{"formula": "AgGaGe2Se6", "sg": "Cc", "xc": "r²SCAN", "unit cell volume [Å³]": 1090, "number of atoms in the cell": 40}
{"formula": "trigonal Sr3Au2Mg2P4", "sg": "P-3m1", "xc": "DFT-LDA", "unit cell volume [Å³]": 242.2, "number of atoms in the cell": 11, "volume per atom [Å³]": 22.02}